Computed values

crystal & space group & system & functional & result \\
\hline
C10H10Cd2N4O10 & P21/c & - & r²SCAN+rVV10 & nearest-neighbour Cd–N distance 2.26 Å \\
Sc2GeTe4 & C2/m & Sc on Ge's site, in the growth that favours it most & r²SCAN+rVV10 with HSE06 band edges & formation energy at the VBM for charge state +1 -0.33 eV; formation energy at the VBM for charge state 0 0.47 eV \\
benitoite-type BaO$_9$Si$_3$Sn & - & n-type carriers & r²SCAN+SOC & Seebeck coefficient at 600 K and a carrier concentration of 1e+18 cm⁻³ -498 uV/K; Seebeck coefficient at 600 K and a carrier concentration of 1e+19 cm⁻³ -302 uV/K; Seebeck coefficient at 600 K and a carrier concentration of 1e+20 cm⁻³ -127 uV/K \\
Hg1 Na4 Sb2 & R$\bar{3}$m & - & r²SCAN+rVV10 shifted to the HSE06 gap & n$_{o}$(589 nm) 2.61; c-axis refractive index at 589 nm 4.62 \\
Ni1 O24 P6 Ti3 V2 & R3 & temp. 600 K & r²SCAN+U & median free path of the heat carriers 24 nm; median group velocity v$_{g}$ of the heat carriers 4.0 km/s; median lifetime of the phonons responsible for heat conduction 4.9 ps \\
Ba1 F6 V1 & C2/m & - & r²SCAN+U & density 4.46 g cm⁻³ \\
AgZnGaTe3 & C2221 & - & HSE06 hybrid DFT & volume 30.2 Å³/atom \\
NiCu3Al2 & Cmmm & - & r2SCAN meta-GGA & volume-normalised absorption cross-section of a small spherical particle in water over 400–700 nm 19 μm²/μm³; volume-normalised absorption cross-section of a small spherical particle in water over 700–1350 nm 5.7 μm²/μm³ \\